Simulation summary

r2SCAN meta-GGA predicts that Cu₈Zn₂Ga (C2/m, #12) has a bulk modulus of 147 GPa.
DFT (PBEsol) predicts that ordered Cd₀.₂₅Hg₀.₇₅S₀.₂₅Te₀.₇₅ (Amm2, #38) (lattice parameters set to MgHg₃STe₃ values) has a bulk modulus of 46 GPa.